{"formula": "SrZn3", "sg": "R-3m", "xc": "MACE-MPA-0 (machine-learned potential)", "volume of the unit cell (hexagonal axes) [Å³]": 282.0, "number of formula units Z": 3}
{"formula": "Li3B2", "sg": "I4_1/amd", "xc": "r2SCAN meta-GGA", "volume of the unit cell (20 atoms) [Å³]": 258.4}
{"formula": "Mg6SO3Se2", "sg": "P1", "xc": "SevenNet-0 (machine-learned potential)", "volume of the unit cell [Å³]": 217.0, "number of formula units Z": 1, "volume per atom [Å³]": 18.08}
{"formula": "PbCdTe2", "sg": "P4/mmm", "xc": "PET-OMAD-S (machine-learned potential)", "volume of the unit cell (4 atoms) [Å³]": 121.3}
{"formula": "ZrCuSiAs-type LaZnAsO", "sg": "P4/nmm", "xc": "DFT (PBEsol)", "volume of the unit cell [Å³]": 146.8, "number of formula units Z": 2}
{"formula": "3R-MoTe2", "sg": "R3m", "xc": "r2SCAN+D4", "volume of the unit cell (hexagonal axes, 9 atoms) [Å³]": 234.3, "volume per atom [Å³]": 26.03}
{"formula": "wolframite-type ScNbO4", "xc": "DFT (PBEsol)", "volume of the unit cell (Z = 2) [Å³]": 138.4}
{"formula": "In2Al3P5", "sg": "R3m", "xc": "DFT (PBEsol)", "volume of the unit cell (hexagonal axes) [Å³]": 670.6, "number of formula units Z": 3}
{"formula": "KGeSb", "sg": "P3m1", "xc": "r2SCAN meta-GGA", "volume of the unit cell [Å³]": 95.72, "number of formula units Z": 1, "volume per atom [Å³]": 31.91}
{"formula": "Rb2LiAlSb2", "sg": "P-4m2", "xc": "DFT (PBE)", "volume of the unit cell [Å³]": 193.7, "number of formula units Z": 1}
{"formula": "delafossite CuInO2", "sg": "R-3m", "xc": "DFT (PBEsol)", "volume of the unit cell (hexagonal axes, 12 atoms) [Å³]": 163.6, "volume per atom [Å³]": 13.64}
{"formula": "La14Ti12O45", "sg": "P312", "xc": "r2SCANh", "volume of the unit cell [Å³]": 871.2, "number of atoms in the cell": 71}